* BaAu₃ (space group Pmmm): DFT (r2SCAN) ρ × λ (worst axis) 50.7 ×10⁻¹⁶ Ω m²
* Mg₆ZnAl (space group P4/mmm): mBEEF density of states within about 0.2 eV of the Fermi energy 0.372 states/eV per atom